Calculated properties

1. MnCrGa (Fmm2): MACE-MPA-0 (machine-learned potential) cell volume 151.5 Å³, number of atoms in the cell 12
2. KHo(CO3)2 (C2/c): r2SCAN volume of the conventional unit cell 513.2 Å³, number of atoms in the cell 40
3. Y3ScC2S2 (P3m1): PET-OMat-S (machine-learned potential) cell volume (Z = 1) 146.0 Å³, volume per atom 18.25 Å³
4. Si3O4BrCl3 (C2): r2SCAN cell volume V (Z = 4) 1193 Å³, volume per atom 27.11 Å³
5. CsHgBr3 (Pm-3m): LAK cell volume 183.1 Å³, number of formula units Z 1
6. GaAlNAs (I-4m2): PBE unit cell volume (32 atoms) 530.9 Å³, volume per atom 16.59 Å³
7. TiVSn2O8 (Immm): r²SCAN+D3(BJ)-ATM volume of the unit cell 264.9 Å³, number of atoms in the cell 24
8. CoGaAl (Cc): r2SCAN volume of the unit cell (Z = 8) 303.6 Å³